Computed values

Sc3Zr2Bi3 (P63/mcm); DFT (r2SCAN); interband ε2 (0.5 eV) 37; interband ε2 (0.75 eV) 28; interband ε2 (1 eV) 32; interband ε2 (1.25 eV) 24; interband ε2 (1.5 eV) 16; interband ε2 (2 eV) 13
LaCuAs₂ (I4/mmm); DFT (r2SCAN); interband ε2 (3 eV) 16; interband ε2 (5 eV) 8.9
Ag₂Zn₂Al₃ (P2₁/c); DFT (r2SCAN); interband ε2 (0.5 eV) 131; interband ε2 (0.75 eV) 84; interband ε2 (1 eV) 71; interband ε2 (1.25 eV) 68; interband ε2 (1.5 eV) 51; interband ε2 (2 eV) 28
SrIn₄Sn (P6/mmm); DFT (r2SCAN); interband ε2 (3 eV) 7.9; interband ε2 (5 eV) 2.8